First-principles data

MACE-MPA-0 (machine-learned potential) predicts that CaMgAgAuZn (C2221) has a bulk modulus of 49 GPa. r2SCAN meta-GGA gives NbAgGa2 (P4/mmm, No. 123) a bulk modulus of 139 GPa.